{"formula": "Al1 Co1 Li2 O4", "sg": "C2/m", "xc": "r2SCAN+U, harmonic", "mean force constant of Li by r2SCAN+U [N/m]": 59}